Simulation summary

We ran HSE06 + SOC on monoclinic ZrCu₂Te₃ (C2/m, No. 12) and found that its electron mass in the lightest direction is 0.27 m_e, its electron mass in the heaviest direction is 3.4 m_e, its electron density of states mass is 1.3 m_e, its effective density of conduction states at 300 K is 3.5e+19 per cm³, its hole mass is 0.32 m_e and its hole mass in the lightest direction is 0.16 m_e.